Calculated properties

With PET-OMat-S (machine-learned potential), we obtain for Au₅Rh₃Ti₄ [No. 12] a cell volume V of 387.3 Å³ and a number of atoms in the cell of 24. With LAK, we obtain for NbAlO₄ [No. 115] a volume of the unit cell (Z = 1) of 61.39 Å³. With SevenNet-0+D3(BJ) (machine-learned potential), we obtain for ThNI [P4/nmm] a volume of the conventional unit cell of 151.2 Å³ and a number of formula units Z of 2. Calculations on Sn5SiGe6 [P3m1] with GFN1-xTB (tight binding) yield a unit cell volume (Z = 1) of 328.8 Å³ and a volume per atom of 27.40 Å³. Calculations on Ru₃Mo [No. 25] with r2SCAN yield a cell volume of 56.18 Å³ and a number of atoms in the cell of 4. Calculations on Ta₂H [No. 146] with r2SCAN yield a cell volume V (hexagonal axes) of 354.2 Å³, a number of atoms in the cell of 27 and a volume per atom of 13.12 Å³. With r²SCAN+SOC, we obtain for Ti₂HfN [No. 65] a unit cell volume of 118.4 Å³ and a number of atoms in the cell of 8. Calculations on TiSiC₂ [No. 186] with PBE yield a volume of the conventional unit cell (Z = 2) of 94.51 Å³. With r²SCAN+SOC, we obtain for Cs2HgCl [Cmcm] a volume of the conventional unit cell of 750.2 Å³ and a number of atoms in the cell of 16. With MACE-MPA-0 (machine-learned potential), we obtain for VHfS₄ [No. 115] (remark: doubtful) a unit cell volume of 109.7 Å³, a number of formula units Z of 1 and a volume per atom of 18.28 Å³. Calculations on ScH₂Br [No. 14] with r2SCAN yield a cell volume V of 264.8 Å³ and a number of atoms in the cell of 16. With PBEsol, we obtain for HfScNO₂ [No. 24] a unit cell volume (20 atoms) of 240.7 Å³. With rVV10, we obtain for ZrF4 [Ccce] a unit cell volume (Z = 4) of 248.4 Å³. Calculations on BiNi₂S [No. 51] with r²SCAN+rVV10 yield a unit cell volume (8 atoms) of 140.4 Å³. Calculations on PtAgMo [No. 65] with r2SCAN yield a volume of the unit cell of 189.9 Å³, a number of atoms in the cell of 12 and a volume per atom of 15.83 Å³. With SevenNet-0 (machine-learned potential), we obtain for GaBa₃PO₇ [No. 186] a cell volume (24 atoms) of 449.1 Å³. With PBEsol, we obtain for Sn₄CdPbS₆ [No. 10] a unit cell volume (12 atoms) of 281.0 Å³. Calculations on ordered Ta₀.₂₅Nb₀.₇₅O₂ [No. 12] with PBEsol yield a cell volume of 279.8 Å³ and a number of atoms in the cell of 24. With MACE-MPA-0 (machine-learned potential), we obtain for Ag₄ZnCa [No. 216] a volume of the conventional unit cell (Z = 4) of 494.6 Å³ and a volume per atom of 20.61 Å³. Calculations on SnGaAu₄ [No. 36] with r2SCAN yield a unit cell volume of 467.0 Å³ and a number of formula units Z of 4. With r2SCAN, we obtain for InPdTiZr [No. 99] a unit cell volume of 74.92 Å³ and a number of atoms in the cell of 4. Calculations on antiperovskite CuMn₃N with PBE yield a unit cell volume of 56.30 Å³ and a number of formula units Z of 1. Calculations on Rb2SiTe5 [I4/mcm] with r²SCAN+rVV10 yield a conventional cell volume (Z = 4) of 1142 Å³ and a volume per atom of 35.68 Å³. Calculations on Mg4Cd3O7 [C2/m] with PBE yield a unit-cell volume (Z = 2) of 321.2 Å³.